| compound | symmetry | case | functional | remark | result |
|---|---|---|---|---|---|
| PtAl | No. 123 | - | r2SCAN+rVV10 | doubtful | mean Fermi velocity 9.987 10⁵ m/s |
| anti-CdI2-type Ta2C | - | +3.6% shear strain between [11-20] and [1-100] | PBEsol | doubtful | mean Fermi velocity 3.994 10⁵ m/s |
| AlGaNbTi | No. 47 | -2% biaxial strain in the (100) plane | HSE06 | - | mean Fermi velocity 6.658 10⁵ m/s; energy relative to the unstrained cell 7.500 meV/atom; mean in-plane stress, positive in tension -3.734 GPa |
| AlAu2Mg | No. 225 | - | TM | doubtful | mean Fermi velocity 13.19 10⁵ m/s |